Simulation summary

When K2Ni(C4O2S2)2·2H2O in P21/c, No. 14 is calculated with HSE06, the theoretical Eg is 2.64 eV. We ran r²SCAN on Ti2MnIr2CoAl2 in P-4m2, No. 115 (remark: doubtful: the run may have ended in a false, metastable or unconverged electronic or spin state) and found that its degree of spin polarisation around EF is -11.19 %. We ran r²SCAN on Cu2SiSe3 in Cmc21, No. 36 (at T = 600 K) and found that its third-order anharmonic force in classically sampled thermal configurations as a percent of the harmonic force is 30, its four-phonon percentage of the total scattering rate of heat-carrying phonons is 23 and its tunnelling contribution as a percentage of thermal conductivity is 8. When Co4Ni8Zn3Ga in P4/mmm, No. 123 is calculated with r²SCAN, the E_hull (compound itself excluded from the hull) is 60 meV/atom, the cohesion energy is 4.07 eV per atom and the density of states at the Fermi energy is 0.55 per eV per atom. We ran r²SCAN + SOC on Sr2Pt3O8 in C2/m (remark: The undoped crystal's own electrons and holes change the coefficient by 10 μV/K or more up to 10¹⁸ per cm³ at 900 K, and the second set's often at heavier doping and lower temperature too. Those values hang on the gap, and on giving electrons and holes the same relaxation time. r2SCAN usually makes a gap too narrow. HSE06 gives these bands a gap of 2.90 eV) and found that its S_undoped(900 K) is -209 μV/K. We ran HSE06 + SOC on Ba4Bi2O in I4mm, No. 107 and found that its intrinsic Seebeck coefficient at room temperature with DOS scattering is 14 μV/K. We ran r²SCAN on Sc3IrO(001) surface in Cmcm, No. 63 (terminated by a half layer of O over Sc) and found that its γ_surf is 1.46 J/m². We ran r²SCAN shifted to the HSE06 gap on Mg2CdIO6 in R3 and found that its ordinary refractive index at 589 nm is 2.14 and its refractive index along the c axis at 589 nm is 1.79. When Sr8AuN4(0001) surface in R-3m, No. 166 (terminated by a half layer of Au over 4 Sr) is calculated with r²SCAN+rVV10, the perpendicular relaxation of the outermost gold atoms away from the slab's central plane is -0.03 Å. When Rh5Be6Zn in Immm, No. 71 is calculated with r²SCAN, the real part of the dielectric function at 633 nm is 0.92 and the imaginary part of the dielectric constant at a wavelength of 633 nm is 18. We ran r²SCAN on Nd2Fe12P7 in P-6, No. 174 and found that its spectral reflectance R(λ) at 450 nm is 46 %, its spectral reflectance R(λ) at 550 nm is 50 %, its spectral reflectance R(λ) at 633 nm is 52 % and its spectral reflectance R(λ) at 650 nm is 53 %. When CoPdF6 in R-3 is calculated with r²SCAN+U and HSE06, the electronic part of the relative permittivity (εel) is 3.91, the ionic contribution to the dielectric constant is 1.66, the RI is 1.98, the birefringence Δn is 0.100, the normal-incidence reflectivity from ε∞ is 0.108 and the electronic polarizability is 11.4 Å³ per formula unit.